[r2SCAN+U] triclinic TiVCl₂F₄ (P1): unit cell volume (Z = 1) = 126.8 Å³
[DFT-r2SCAN] trigonal barium zinc niobium oxide (P-3m1): unit cell volume = 206.5 Å³, number of atoms in the cell = 15, volume per atom = 13.77 Å³
[AM05] orthorhombic Hf₂SSeTe₂ (Imm2): unit cell volume = 332.1 Å³, number of formula units Z = 2
[MACE-MPA-0 (machine-learned potential)] trigonal ZrSiC₂ (P3m1): volume of the unit cell (Z = 3) = 161.7 Å³, volume per atom = 13.47 Å³
[r2SCAN+D4] GePH6Cl (R3m): cell volume (hexagonal axes) = 438.5 Å³, number of atoms in the cell = 27
[DFT-r2SCAN] orthorhombic CoPtNi₄Si₆ (Pmm2): unit cell volume (Z = 1) = 142.1 Å³, volume per atom = 11.84 Å³
[vdW-DF2] Y4P3Bi (Pm-3m): unit cell volume (Z = 1) = 213.9 Å³, volume per atom = 26.74 Å³
[vdW-DF-cx] cubic cobalt diselenide: unit cell volume (Z = 4) = 191.8 Å³, volume per atom = 15.98 Å³
[DFT-r2SCAN] ZnInSn2 (P4/mmm): cell volume (4 atoms) = 96.40 Å³
[DFT-PBEsol] Nb (Im-3m): conventional cell volume (2 atoms) = 35.03 Å³
[SevenNet-l3i5 (machine-learned potential)] orthorhombic Nb₂CoPtGe₂ (Pmc2₁): unit cell volume (12 atoms) = 183.4 Å³
[r2SCAN+rVV10] orthorhombic KCoUTe₃ (Cmcm): conventional cell volume (24 atoms) = 757.2 Å³
[PBE+U] GdFe3(BO3)4 (R32): volume of the conventional unit cell (hexagonal axes, 60 atoms) = 622.8 Å³
[DFT-r2SCAN] monoclinic PbSnS₂ (C2/m): volume of the unit cell (16 atoms) = 409.9 Å³
[DFT-PBEsol] ZrWC (P3m1): cell volume (Z = 1) = 42.33 Å³
[PBE+D3] rhombohedral La₂AlGaO₆ (R-3): cell volume (hexagonal axes) = 346.5 Å³, number of formula units Z = 3
[DFT-PBEsol] tetragonal MgAu₄In₂ (I4/mmm): unit cell volume (14 atoms) = 275.1 Å³, volume per atom = 19.65 Å³
[DFT-PBEsol] trigonal VMo₂Si₃C₆ (P3m1): volume of the conventional unit cell (Z = 1) = 133.9 Å³
[r2SCAN+rVV10] orthorhombic Fr₂PdSe₂ (Immm): unit cell volume (10 atoms) = 330.6 Å³
[PET-OMat-S (machine-learned potential)] FeCo2Se4 (C2/m): cell volume V = 236.5 Å³, number of formula units Z = 2
[DFT-r2SCAN] orthorhombic silicon(IV) oxide (C222₁): conventional cell volume = 358.4 Å³, number of formula units Z = 8
[HSEsol] danburite (CaSi₂B₂O₈): volume of the conventional unit cell (52 atoms) = 536.1 Å³, volume per atom = 10.31 Å³
[PBEsol+D3(BJ)] cubic Li₂AgPb (F-43m): volume of the unit cell = 273.1 Å³, number of atoms in the cell = 16, volume per atom = 17.07 Å³
[DFT-r2SCAN] CuCr4VS8 (P3m1): unit cell volume (14 atoms) = 240.8 Å³
[DFT-PBEsol] tetragonal AcZn₂PAs₄ (I-42m): cell volume = 362.7 Å³, number of atoms in the cell = 16
[DFT-PBEsol] orthorhombic Ru₂CoNiAl₄ (Cmmm): conventional cell volume = 198.1 Å³, number of atoms in the cell = 16
[DFT-PBE] hexagonal KCuI₃ (P6₃/mmc): unit cell volume (Z = 2) = 368.2 Å³, volume per atom = 36.82 Å³
[PET-OMAD-S (machine-learned potential)] orthorhombic Zr₃SnO₈ (Immm): cell volume (Z = 2) = 302.3 Å³
[DFT-r2SCAN] rhombohedral La₆RhO₁₂ (R-3): unit-cell volume (hexagonal axes) = 910.3 Å³, number of atoms in the cell = 57, volume per atom = 15.97 Å³
[DFT (LDA)] tetragonal Hf₄CB₃ (P4/mmm): unit cell volume (8 atoms) = 104.4 Å³, volume per atom = 13.05 Å³
[DFT-r2SCAN] Li2Ca (Fm-3m): cell volume = 443.8 Å³, number of atoms in the cell = 12
[DFT-r2SCAN] tetragonal LiNiRhSb (P4/nmm): unit cell volume = 110.3 Å³, number of formula units Z = 2